Computed values

Sr2TiO3 (strontium titanium oxide) [Immm], double counting: following, bands: r2scan, kelvin: 600, wavelength: 633
functional: r2SCAN+DMFT at 600 K with no U on the anions
PM-phase bandgap Eg in the DMFT calculation of optical spectra: 0.0 eV
DMFT reflectance at 633 nm: 31 %
α(633 nm) from DMFT: 23.0 per μm
∫σ_DMFT(ω)dω/∫σ_band(ω)dω for ħω below 0.5 eV: 71 %
α_sol (flat metal surface, DMFT): 71 %

Sc2TiN3 (scandium titanium nitride) [P-3m1], double counting: fixed, bands: r2scan, kelvin: 600, wavelength: 633
functional: r2SCAN+DMFT at 600 K with no U on the anions and a fixed double counting
PM-phase bandgap Eg in the DMFT calculation of optical spectra: 0.0 eV
DMFT reflectance at 633 nm: 21 %
α(633 nm) from DMFT: 21.1 per μm
∫σ_DMFT(ω)dω/∫σ_band(ω)dω for ħω below 0.5 eV: 91 %
α_sol (flat metal surface, DMFT): 58 %
DMFT-calculated visible light transmission (VLT) through a 10 nm metal layer: 66 %